First-principles data

formula  space group  case  theory  remark  result
Al$_2$As$_2$Ga$_2$O$_9$  #55  arsenic vacancy  r2SCAN with HSE06 band edges  further charges may be stable  emission FWHM at room temperature for electron capture in charge state -2 0.77 eV
breyite (CaSiO3)  P-1  Cl on O's site, site 2i at 0.41 0.38 0.41  r2SCAN with HSE06 band edges  -  PL FWHM (300 K, hole capture, initial charge -1) 0.82 eV
Al$_2$Se$_2$Te  #109  tellurium vacancy  r2SCAN+rVV10 with HSE06 band edges  further charges may be stable  PL FWHM (300 K, hole capture, initial charge -1) 0.40 eV
B$_2$CsO$_6$Ta  #31  titanium substitutional on tantalum  r2SCAN with HSE06 band edges  further charges may be stable  emission FWHM at room temperature for electron capture in charge state 0 0.83 eV